Simulation summary

compound & symmetry & system & theory & metastable (2+/1+) thermodynamic transition level above the valence band edge [eV] & metastable (1+/0) thermodynamic transition level above the valence band edge [eV] \\
\hline
wurtzite ZnO & P63mc & S on O's site next to S on O's site & r2SCAN meta-GGA & -0.61 & -0.10 \\